First-principles data

With HSE06+D3, we obtain for In4CaSrSb2As2 (No. 11) a unit-cell volume of 573.4 Å³ and a number of formula units Z of 2. Calculations on BaNaP3O9 (No. 19) with HSEsol yield a cell volume V (56 atoms) of 780.1 Å³ and a volume per atom of 13.93 Å³. With r2SCAN meta-GGA, we obtain for SrCaTa2N2O4 (Pm) a cell volume of 130.1 Å³ and a number of atoms in the cell of 10. Calculations on vacancy-ordered double perovskite cesium chloroplatinate with DFT (PBEsol) yield a cell volume (Z = 4) of 1060 Å³. Calculations on Sn3TaSSe7 (No. 156) with BEEF-vdW yield a unit cell volume of 332.6 Å³ and a number of atoms in the cell of 12. With PET-MAD-S 1.6 (machine-learned potential), we obtain for Sc4C2SbTe (P-6m2) a cell volume (8 atoms) of 145.0 Å³. Calculations on GaAlK2S4 (No. 5) with DFT (PBEsol) yield a unit cell volume of 421.0 Å³, a number of formula units Z of 2 and a volume per atom of 26.31 Å³. With SevenNet-0 (machine-learned potential), we obtain for InCu2Pd8 (No. 12) a unit-cell volume (Z = 2) of 337.7 Å³. Calculations on Ni7W (No. 187) with MACE-MPA-0 (machine-learned potential) yield a volume of the unit cell of 91.67 Å³ and a number of formula units Z of 1. Calculations on VNbTa2O10 (No. 6) with r2SCAN meta-GGA yield a unit-cell volume (Z = 1) of 188.3 Å³. With DFT (PBEsol), we obtain for Pt2ScMgSr (No. 22) a unit-cell volume (20 atoms) of 437.3 Å³ and a volume per atom of 21.87 Å³. With DFT-LDA, we obtain for CClN (Imm2) a unit cell volume of 116.0 Å³ and a number of formula units Z of 2. With DFT (PBEsol), we obtain for AlIn6P5As2 (No. 107) a unit cell volume of 579.1 Å³, a number of atoms in the cell of 28 and a volume per atom of 20.68 Å³. Calculations on Rb4HfPtBr12 (P-3m1) with DFT (PBEsol) yield a volume of the unit cell of 599.0 Å³ and a number of formula units Z of 1. With r2SCAN+SOC, we obtain for Ca2Cs2AsSb (No. 99) a conventional cell volume of 242.1 Å³ and a number of formula units Z of 1. Calculations on CsCo2TaS6 (P-31m) with r2SCAN meta-GGA yield a unit cell volume (Z = 1) of 244.8 Å³.